DFT results

At the r2SCAN level, TiMo4N3 (space group Cmcm) shows a magnetic moment per formula unit of 0.00 μB.
According to HSE06, orthorhombic NdSF (space group Cmme, No. 67) has a magnetic moment per formula unit of 0.00 μB.
At the r2SCAN level, triclinic KAg₂₃S₈F₈ (space group P1, No. 1) shows a magnetic moment per formula unit of 0.00 μB.
According to r²SCAN+rVV10, monoclinic TiTaO₄ (space group P2/m, No. 10) (remark: the magnetic order is undecided) has a magnetic moment per formula unit of 1.00 μB.